Computed values

formula, symmetry, functional, result
Fe2Co3Ag3, Pmmm, EAM (force field), unit cell volume 110.6 Å³; number of atoms in the cell 8; volume per atom 13.83 Å³
manganese selenogallate, I-4, PBEsol, cell volume (14 atoms) 337.5 Å³
B2NP, Pmc21, PBE, unit cell volume 69.84 Å³; number of formula units Z 2
Bi2In4S9, P21/m, r2SCAN+rVV10, unit cell volume (30 atoms) 704.4 Å³; volume per atom 23.48 Å³
Hf2PNS, R-3m, r2SCAN+rVV10, "cell volume V (hexagonal axes, 30 atoms) 525.9 Å³"
InAl4AsPSb3, Cm, LDA, unit-cell volume 521.6 Å³; number of formula units Z 2
TiNbWAl, P4mm, r2SCAN, cell volume V (4 atoms) 65.84 Å³
Cd3MnBr8, R-3m, r2SCAN+U+rVV10, unit cell volume (hexagonal axes) 1021 Å³; number of formula units Z 3
Ba3Ge2O7, C2, r2SCAN, unit-cell volume (Z = 2) 406.8 Å³; volume per atom 16.95 Å³
InScN2, Cm, PET-OMat-S (machine-learned potential), cell volume V 367.0 Å³; number of atoms in the cell 24
TbN, Fm-3m, PBE, cell volume V 121.0 Å³; number of formula units Z 4
BaSc2NbO6, R32, SevenNet-l3i5 (machine-learned potential), cell volume V (hexagonal axes) 414.7 Å³; number of atoms in the cell 30